tetragonal MgScNO (P4/mmm, tetragonal) by WC → volume 10.6 Å³ per atom
monoclinic lanthanum yttrium sulfide (P2$_{1}$/m, monoclinic), T = 300 K by DFT-r2SCAN → lattice thermal conductivity (a) 1.1 W/(m K), lattice thermal conductivity (b) 2.7 W/(m K), lattice thermal conductivity (c) 1.4 W/(m K)
monoclinic Cs$_{4}$BeH$_{6}$ (Cm, monoclinic) by DFT-HSE06 → calculated band gap 4.00 eV
tetragonal Ni$_{4}$Pd$_{4}$Pt (I4/mmm, tetragonal) by DFT-r2SCAN → calculated band gap with spin-orbit coupling 0.00 eV
Nb4SiGe3Se4 (I-42m) by r²SCAN+D3(BJ) (remark: doubtful: the cell and its end members may not have kept one structure) → energy of mixing from NbSiSe and NbGeSe in the P4/nmm structure -2.306 meV/atom
orthorhombic ScRhAl (Imma, orthorhombic) by DFT-r2SCAN → states at the Fermi level 0.63 per eV per atom
tetragonal ZrRh$_{2}$Zn (P4/mmm, tetragonal) by DFT-r2SCAN → interband ε2 (3 eV) 22, interband ε2 (5 eV) 10
tetragonal Sr$_{2}$Zn$_{4}$GaSn$_{3}$ (P-4m2, tetragonal) by DFT-r2SCAN → electrons per atom (filled shells, Zn 3d) 10, band centre from the Fermi level (filled shells, Zn 3d) -7.71 eV, electrons per atom (filled shells, Ga 4s) 1.6, band centre from the Fermi level (filled shells, Ga 4s) -5.78 eV, electrons per atom (filled shells, Ga 4p) 2.8, band centre from the Fermi level (filled shells, Ga 4p) -2.80 eV
monoclinic Tl$_{2}$ThSnTe$_{4}$ (P2/m, monoclinic) by r²SCAN+rVV10 shifted to the HSE06 gap → refractive index at long wavelengths 3.51, electronic permittivity 12.3, refractive index at 589 nm 5.06, birefringence at long wavelengths 0.134, birefringence at 589 nm 0.843, onset of direct absorption at 1 per μm 1.70 eV
zircon-type scandium arsenate, zirconium replacing scandium (ZrSc), at the allowed chemical potentials that minimize its formation energy by r²SCAN with HSE06 band edges (remark: further charges may be stable) → formation energy with Fermi level at valence band top (charge +1) -3.28 eV
monoclinic Y$_{3}$ONS$_{2}$ (C2/m, monoclinic), vacancy on the yttrium sublattice (VY), Wyck. 4i, x/a = 0.2, y/b = 0, z/c = 0.67 by r²SCAN with HSE06 band edges → transition level above valence band (-2/-3) 1.85 eV, transition level below conduction band (-2/-3) 1.39 eV
Ca2AlGaNb2O10 (C2) by DFT-PBEsol → lowest optical phonon at the zone centre (negative if imaginary) -58.67 cm⁻¹, mean electronic relative permittivity 4.439, long-wavelength refractive index (mean over directions) 2.107
tetragonal Fe$_{2}$InS$_{2}$ (I4/mmm, tetragonal) by SCAN (remark: doubtful: it includes the strain energy of another functional's geometry) → formation energy -0.24 eV per atom
orthorhombic Ag$_{3}$SnF$_{8}$ (C222, orthorhombic) by DFT-HSE06 → sizes of the largest moments within atomic spheres (Ag) 0.48 μB, sizes of the largest moments within atomic spheres (F) 0.13 μB
trigonal barium metatantalate (P-31m, trigonal), interstitial oxygen (O$_\text{i}$) by DD-RSH-CAM (remark: further charges may be stable) → transition level above valence band (0/-2) 4.01 eV, transition level below conduction band (0/-2) 3.62 eV
orthorhombic MgAg$_{4}$Al (Amm2, orthorhombic) by DFT-r2SCAN → electrons per atom (filled shells, Ag 4d) 9.8, band centre from the Fermi level (filled shells, Ag 4d) -5.34 eV, electrons per atom (filled shells, Al 3p) 2.8, band centre from the Fermi level (filled shells, Al 3p) -3.41 eV
monoclinic K$_{2}$GdP$_{2}$S$_{7}$ (C2, monoclinic) by r²SCAN+rVV10 → formation energy -1.19 eV per atom
PrGaO3 (Pnma) by r²SCANh (remark: 4f levels left out) → calculated band gap 5.51 eV
C8H16N2O2 (P21/c) by r²SCAN+rVV10 → energy above hull 116 meV/atom, cohesive energy 4.37 eV/atom, density 1.21 g/cm³
cubic Sc$_{6}$Sn$_{2}$ON (Fm-3m, cubic) by DFT-r2SCAN → wavelength (dip in reflectance) 600 nm, reflectance (dip in reflectance) 28 %
Ag4Al5 (Cm) by DFT-r2SCAN → resistivity times mean free path along worst axis 13.3 ×10⁻¹⁶ Ω m²
monoclinic Cu$_{3}$Be$_{2}$O$_{5}$ (C2, monoclinic) by r²SCAN+U → formation energy -1.48 eV per atom
tetragonal Ca$_{2}$HgNAs (P4/mmm, tetragonal) by DFT-PBEsol (remark: without LO-TO splitting) → highest zone-center phonon 527 cm⁻¹
cubic NiRhZnIn (F-43m, cubic) by DFT-r2SCAN → interband ε2 (3 eV) 7.2, interband ε2 (5 eV) 8.7